1. AcAgTlBr5 (space group C2/c): r2SCAN+rVV10 volume of the conventional unit cell (Z = 4) 1139 Å³, volume per atom 35.59 Å³
2. Al8CuRuMo2 (space group Pmm2): r²SCAN volume of the conventional unit cell 212.5 Å³, number of formula units Z 1
3. Cd3ZnLi4As4 (space group P-43m): PBE+D3 volume of the conventional unit cell (12 atoms) 235.6 Å³
4. ZrSiSe (space group P4/nmm): GGA-PBEsol volume of the conventional unit cell 108.3 Å³, number of atoms in the cell 6
5. Mo2W (space group Cmcm): GGA-PBEsol volume of the conventional unit cell (Z = 4) 185.4 Å³
6. C4H2S4 (space group P1): HSE06+D3 volume of the conventional unit cell (10 atoms) 158.7 Å³
7. In5La3O12 (space group Ia-3d): r²SCAN volume of the conventional unit cell (Z = 8) 2389 Å³
8. Ta10Mg6C15 (space group Im-3m): r²SCAN volume of the conventional unit cell 714.9 Å³, number of atoms in the cell 62
9. MnYI (space group P-3m1): r2SCAN+rVV10 volume of the conventional unit cell (Z = 2) 169.7 Å³
10. VTa2S6 (space group Cm): r2SCAN+rVV10 volume of the conventional unit cell 345.6 Å³, number of formula units Z 2
11. Pt2Tl3 (space group P-3m1): r²SCAN volume of the conventional unit cell (Z = 1) 111.6 Å³
12. SnAu3Ag12 (space group P4/mmm): r²SCAN volume of the conventional unit cell 283.2 Å³, number of atoms in the cell 16
13. LaHAt2 (space group P63/mmc): HSE06+D3 volume of the conventional unit cell 255.0 Å³, number of atoms in the cell 8
14. La2Y6Ag3Au (space group I4mm): r²SCAN volume of the conventional unit cell (24 atoms) 664.7 Å³
15. Pd4In3Ca (space group Im-3m): PET-OMAD-S (machine-learned potential) volume of the conventional unit cell (16 atoms) 283.1 Å³
16. Mg3Rh4Bi (space group R-3m): r²SCAN volume of the conventional unit cell (hexagonal axes, 24 atoms) 376.3 Å³
17. Ni2Cu2Sn (space group I4mm): HISS volume of the conventional unit cell (Z = 2) 129.7 Å³
18. AlAg (space group I41/amd): rev-vdW-DF2 volume of the conventional unit cell (8 atoms) 136.0 Å³, volume per atom 17.00 Å³
19. Ru2LaP2 (space group I4/mmm): PET-MAD-S 1.6 (machine-learned potential) volume of the conventional unit cell (10 atoms) 180.9 Å³
20. ReSr2O5 (space group C2/m): r²SCAN volume of the conventional unit cell (32 atoms) 427.8 Å³, volume per atom 13.37 Å³
21. AgCNS (space group Cm): GGA-PBEsol (remark: doubtful: it relaxed to a cell whose proportions differ from the given one's by over 8%) volume of the conventional unit cell 173.4 Å³, number of formula units Z 2
22. Zr2LaRbO6 (space group Amm2): GGA-PBE volume of the conventional unit cell 293.6 Å³, number of atoms in the cell 20
23. Ni3Se5O (space group R3): r2SCAN+rVV10 volume of the conventional unit cell (hexagonal axes) 453.8 Å³, number of atoms in the cell 27
24. rutile magnesium fluoride: PBEsol+D3 volume of the conventional unit cell (6 atoms) 66.39 Å³, volume per atom 11.07 Å³